{"formula": "NpMgPd6", "sg": "P4/mmm", "xc": "DFT (r2SCAN)", "DOS at E_F with SOC [per eV per atom]": 0.43}
{"formula": "Mg(0001) covered by Ir3Ge7(110)", "xc": "r2SCAN+rVV10", "ideal work of separation [J m⁻²]": 2.20, "minimum interfacial distance [Å]": 2.56, "contact potential difference [eV]": 0.96}
{"formula": "Cu2V3Sb(PO4)6", "sg": "P1", "xc": "r2SCAN+U", "product of resistivity and electron mean free path along the least favourable axis [×10⁻¹⁶ Ω m²]": 594, "spin polarization of the current [%]": 100}
{"formula": "boron carbide", "sg": "Cm", "xc": "RPBE", "remark": "in the model cell's axes, which needn't be the real crystal's", "c11 [GPa]": 486, "c12 [GPa]": 92.7, "c13 [GPa]": 86.8, "c33 [GPa]": 534, "c44 [GPa]": 199, "c66 [GPa]": 182}
{"formula": "Nb4IrPd3Si4", "sg": "Pm", "case": "neutral Pd-on-Nb antisite defect (Pd_Nb) (site 2 of 4), 24-atom host supercell, chemical potentials taken from the elemental phases", "xc": "hybrid DFT (HSE06)", "remark": "doubtful: it includes the strain energy of another functional's geometry", "formation energy E_f [eV]": 0.9}
{"formula": "thallium gallium telluride", "sg": "I4/mcm", "xc": "DFT (r2SCAN)", "calculated direct band gap [eV]": 0.88}
{"formula": "TaRh3 on 4H-SiC(0001)", "xc": "r2SCAN with HSE06 band edges", "remark": "this method failed its lab check", "n-type barrier height [eV]": 1.88, "p-type barrier height [eV]": 1.25}
{"formula": "Ba3Hf2PbO9", "sg": "P-3m1", "xc": "r2SCAN+rVV10", "enthalpy of formation [eV atom⁻¹]": -3.2}
{"formula": "Ga8As7P", "sg": "F-43m", "xc": "hybrid DFT (HSE06)", "calculated energy band gap [eV]": 1.5}
{"formula": "CuGeF6", "sg": "P-1", "xc": "DFT (r2SCAN)", "C44 [GPa]": 40.3, "C55 [GPa]": 41.5, "C66 [GPa]": 31.0, "C14 [GPa]": 18.6, "C15 [GPa]": -3.4, "C16 [GPa]": 5.7}
{"formula": "Na2WTe4O12", "sg": "C2/c", "xc": "DFT (r2SCAN)", "bulk elastic modulus [GPa]": 39}
{"formula": "Pt3Bi2Se2", "sg": "I213", "xc": "r2SCAN + SOC", "remark": "The undoped crystal's own electrons and holes change the coefficient by 10 μV/K or more up to 10²¹ per cm³ at 300 K, up to 10²¹ at 600 K and up to 10²¹ at 900 K, and the second set's often at heavier doping and lower temperature too. Those values, of which some even have their sign reversed, hang on the overlap, and on giving electrons and holes the same relaxation time. r2SCAN can close a real gap. HSE06 gives these bands no gap", "intrinsic carrier concentration n_i at room temperature [per cm³]": 1.2e+21, "intrinsic carrier concentration n_i at T = 600 K [per cm³]": 1.3e+21, "intrinsic carrier concentration n_i at T = 900 K [per cm³]": 1.4e+21}